Simulation summary

We ran r2SCAN meta-GGA on Ga₃ZnSc₃Ge₂ (space group P6̄2m) and found that its conventional cell volume is 158.1 Å³ and its number of formula units Z is 1.